compound & symmetry & theory & remark & magnetic moment [μB per formula unit] \\
\hline
KScTe$_{4}$ & P4/nbm, #125 & DFT (r2SCAN) & - & 0.00 \\
CsVP$_{2}$O$_{7}$ & P2$_{1}$/c, #14 & r2SCAN+U & the magnetic order is undecided & 2.00 \\
Fe$_{6}$TlGe & P4/mmm, #123 & DFT (PBEsol) & another spin order may be lower & 13.55 \\
Zn$_{2}$Sn$_{2}$Sb$_{3}$P & C2, #5 & hybrid DFT (HSE06) & - & 0.00 \\
Mg$_{3}$Al$_{13}$O$_{2}$ & P4mm, #99 & DFT (r2SCAN) & - & 0.00 \\
CsGaRe2O6 & P4/mmm & DFT (PBEsol) & doubtful & 0.27 \\
UAsTe & P4/nmm, #129 & r2SCAN+rVV10 & the magnetic order is undecided & 2.53 \\
Li2InAlSn2 & P-4m2 & DFT (r2SCAN) & - & 0.00 \\
AlTiTaO$_{6}$ & Cm, #8 & DFT (r2SCAN) & - & 0.00 \\
Mg$_{9}$Se$_{8}$I$_{2}$ & P$\bar{3}$m1, #164 & r2SCAN+rVV10 & - & 0.00 \\
MgH$_{4}$TeO$_{6}$ & P1, #1 & r2SCAN+rVV10 & - & 0.00 \\
Cu$_{2}$FeSiTe$_{4}$ & Fmm2, #42 & mBJ & - & 0.00 \\